r2SCAN meta-GGA run on Y6TcO12 in R-3, no. 148 finished: magnetisation = 0.046 T
r2SCAN+rVV10 run on K4La3PuS8 in R-3m, no. 166 finished: magnetisation = 0.13 T
r2SCAN+U run on CsCo2PuBr8 in R-3, no. 148 finished: magnetisation = 0.028 T
r2SCAN meta-GGA run on Rb2NpF6 in P-31m finished: magnetisation = 0.18 T
r2SCAN+rVV10 run on Ba4AuSe3 in Pmmm, no. 47 finished: magnetisation = 0.016 T, spin polarisation at Fermi level = 15 %
r2SCAN+U+rVV10 run on RbMnVCl6 in C2, no. 5 finished: magnetisation = 0.32 T
r2SCAN meta-GGA run on ZrCo4Zn8 in I4/mmm, no. 139 finished: magnetisation = 0.41 T, spin polarisation at Fermi level = -3 %
r2SCAN meta-GGA run on Ni3Pt5 in Cmmm, no. 65 finished: magnetisation = 0.49 T, spin polarisation at Fermi level = -53 %
r2SCAN meta-GGA run on V6MnGa in Amm2 finished: magnetisation = 0.005 T, spin polarisation at Fermi level = 6 %
r2SCAN+U run on Na9U3Si4O20F2 in P2/m finished: magnetisation = 0.023 T
r2SCAN meta-GGA run on Nb6Cr5Fe in Immm, no. 71 finished: magnetisation = 0.18 T, spin polarisation at Fermi level = -53 %
r2SCAN+rVV10 run on CsRbNbCl6 in P-31c, no. 163 finished: magnetisation = 0.037 T
r2SCAN meta-GGA run on Ra2Cd(PO4)(P2O7) in Imm2, no. 44 finished: magnetisation = 0.046 T
r2SCAN+U+rVV10 run on Fr2NiBr5 in I4mm, no. 107 finished: magnetisation = 0.039 T
r2SCAN meta-GGA run on SrNi3Ir2 in Cmcm finished: magnetisation = 0.23 T, spin polarisation at Fermi level = -29 %
r2SCAN+U run on Rb2PdPu3O12 in R-3, no. 148 finished: magnetisation = 0.22 T
r2SCAN meta-GGA run on Fe2CoNi8 in C2/m, no. 12 finished: magnetisation = 1.33 T, spin polarisation at Fermi level = -64 %
r2SCAN+rVV10 run on MnSeI in Pmmn finished: magnetisation = 0.56 T, spin polarisation at Fermi level = 100 %
r2SCAN meta-GGA run on Sr3Pd16O32 in P-1, no. 2 finished: magnetisation = 0.11 T, spin polarisation at Fermi level = 83 %
r2SCAN meta-GGA run on Th2Ni17-type Yb2Co17 finished: magnetisation = 1.47 T, spin polarisation at Fermi level = -73 % [measured: saturation magnetisation = 1.35 T (Th2Ni17 type, 298 K)]
r2SCAN meta-GGA run on Fe2Pt3Ag in P4/mmm, no. 123 finished: magnetisation = 0.99 T, spin polarisation at Fermi level = -56 %
r2SCAN meta-GGA run on Cr5SnSe8 in Cm, no. 8 finished: magnetisation = 0.61 T, spin polarisation at Fermi level = 100 %
r2SCAN+rVV10 run on Ca2CeBr6 in C2/m, no. 12 finished: magnetisation = 0.078 T
r2SCAN meta-GGA run on Sr2RuTaO6 in Fm-3m, no. 225 finished: magnetisation = 0.092 T, spin polarisation at Fermi level = -100 %